DFT results

ScRh4Sn3 (I4/mmm) was studied in DFT-r2SCAN, where its nearest-neighbour bond length d(Rh–Sn) equals 2.77 Å and its nearest-neighbour bond length d(Sc–Rh) equals 2.81 Å. Pt3AuZn8 (I4/mmm) was studied in DFT-r2SCAN, where its nearest-neighbour bond length d(Pt–Zn) equals 2.55 Å and its nearest-neighbour bond length d(Au–Zn) equals 2.63 Å. Within DFT-r2SCAN, YAu2Ga2 (I4/mmm) is found to have a minimum Ga–Ga interatomic distance of 2.40 Å, a nearest-neighbour bond length d(Au–Ga) of 2.57 Å and a nearest-neighbour bond length d(Y–Ga) of 3.33 Å. C10H8Cl2CoN2 (P-1) was studied in r2SCAN+rVV10, where its nearest-neighbour bond length d(H–C) equals 1.08 Å, its nearest-neighbour bond length d(N–C) equals 1.34 Å, its nearest-neighbour bond length d(N–Co) equals 2.06 Å and its nearest-neighbour bond length d(Co–Cl) equals 2.27 Å. Within DFT-r2SCAN, Ca2RuZn3 (R-3m) is found to have a nearest-neighbour bond length d(Ru–Zn) of 2.68 Å and a nearest-neighbour bond length d(Ca–Zn) of 3.11 Å. Fe(SO4)2 (C2/m) was studied in r2SCAN+U+rVV10, where its nearest-neighbour bond length d(S–O) equals 1.42 Å and its nearest-neighbour bond length d(Fe–O) equals 1.92 Å. Within r2SCAN+rVV10, C19H6F6O6 (P21) is found to have a nearest-neighbour bond length d(C–H) of 1.08 Å, a nearest-neighbour bond length d(C–O) of 1.19 Å, a nearest-neighbour bond length d(C–F) of 1.34 Å and a minimum C–C interatomic distance of 1.37 Å. Sr2NbVO6 (C2/m) was studied in r2SCAN+U, where its nearest-neighbour bond length d(Nb–O) equals 1.96 Å, its nearest-neighbour bond length d(V–O) equals 1.97 Å and its nearest-neighbour bond length d(Sr–O) equals 2.63 Å. MgZn12Ga6 (R-3) was studied in DFT-r2SCAN, where its nearest-neighbour bond length d(Zn–Ga) equals 2.73 Å, its minimum Zn–Zn interatomic distance equals 2.75 Å and its nearest-neighbour bond length d(Mg–Zn) equals 2.79 Å. Within r2SCAN+U, Rb4KNp3O12 (I4/mmm) is found to have a nearest-neighbour bond length d(Np–O) of 1.84 Å, a nearest-neighbour bond length d(K–O) of 2.54 Å and a nearest-neighbour bond length d(Rb–O) of 3.10 Å. ErHg2 (P6/mmm) was studied in DFT-r2SCAN, where its minimum Hg–Hg interatomic distance equals 2.80 Å and its nearest-neighbour bond length d(Er–Hg) equals 3.28 Å. CaAgGe (Imm2) was studied in DFT-r2SCAN, where its nearest-neighbour bond length d(Ag–Ge) equals 2.67 Å, its nearest-neighbour bond length d(Ca–Ge) equals 3.10 Å and its nearest-neighbour bond length d(Ca–Ag) equals 3.11 Å.